DFT results

formula	space group	functional	result
Ta-W-Ir compound TaWIr2	Pmmm	DFT (r2SCAN)	average partial charge on tantalum by Bader partitioning 1.35 e; average partial charge on tungsten by Bader partitioning 0.82 e; average partial charge on iridium by Bader partitioning -1.09 e
PrNiSb2	P4/nmm	DFT (r2SCAN)	average partial charge on praseodymium by Bader partitioning 1.53 e; average partial charge on nickel by Bader partitioning -0.33 e; average partial charge on antimony by Bader partitioning -0.60 e